First-principles data

| Compound | Space group | Method | Result |
|---|---|---|---|
| OsK2Cs3O6 | C2/m, monoclinic | DFT (r2SCAN) | E above hull 12 meV/atom; E_coh per atom 3.90 eV atom⁻¹; N(EF) 0.28 per eV per atom; unrenormalised electronic heat capacity coefficient 7.9 mJ/(mol K²); density ρ 5.42 g/cm3; SOC-corrected formation energy -1.493 eV atom⁻¹ |
| AuMn2Ti3 | P4/mmm, tetragonal | DFT (r2SCAN) | E_coh per atom 4.23 eV atom⁻¹; N(EF) 0.77 per eV per atom; unrenormalised electronic heat capacity coefficient 10.92 mJ/(mol K²); density ρ 8.10 g/cm3; SOC-corrected formation energy -0.257 eV atom⁻¹ |
| MoYGe | P4/nmm, tetragonal | PBEsol+DMFT | electronic specific heat coefficient Cel/T 7.329 mJ/(mol K²) |
| In3SeF7 | P3m1, trigonal | r²SCAN+rVV10 | CV at 50 K 68 J/(mol K); CV at 100 K 132 J/(mol K); CV at 200 K 209 J/(mol K); CV at 298 K 240 J/(mol K); CV at 600 K 265 J/(mol K); CV at 1000 K 271 J/(mol K) |